Ir<sub>2</sub>Cu<sub>2</sub>Ag [C2/m, no. 12] / GGA-PBEsol (remark: doubtful: it relaxed to a cell whose proportions differ from the given one's by over 8%) / cell volume (Z = 2): 136.2 Å³ / volume per atom: 13.62 Å³
HfZrTaN3 [P3m1] / PET-OMat-S (machine-learned potential) / volume of the conventional unit cell (6 atoms): 68.95 Å³ / volume per atom: 11.49 Å³
Sr3PBi [Pm-3m] / PBEsol+D3(BJ) / conventional cell volume: 177.3 Å³ / number of formula units Z: 1
Mg<sub>6</sub>AgGa<sub>3</sub> [P2<sub>1</sub>/m, no. 11] / r²SCAN / volume of the conventional unit cell (Z = 2): 381.4 Å³ / volume per atom: 19.07 Å³
CsCl-type NpAs [Pm-3m] / r²SCAN / unit cell volume (Z = 1): 46.02 Å³
VCuAu<sub>2</sub> [P4/mmm, no. 123] / r²SCAN / cell volume: 61.00 Å³ / number of atoms in the cell: 4
ZrTaCSi [R3m] / GGA-PBEsol / cell volume V (hexagonal axes): 177.1 Å³ / number of formula units Z: 3
Pd7Se4 [P21212] / r²SCAN / cell volume V: 386.5 Å³ / number of formula units Z: 2